Calculated properties

formula & symmetry & functional & remark & result \\
\hline
Sm$_2$Pd$_2$In & P4/mbm, No. 127 & r²SCAN & - & density of states at the Fermi level 0.54 per eV per atom; unrenormalised electronic heat capacity coefficient 6.40 mJ/(mol K²); ρ$_{calc}$ 9.12 g/cc \\
Al$_{19}$B$_{31}$Zr$_{50}$ glass & - & r²SCAN & a learned potential made the glass & density of states at the Fermi level 0.55 per eV per atom; bare band specific-heat coefficient γ$_b$ 1.6 ×10⁻⁴ k_B/K per atom \\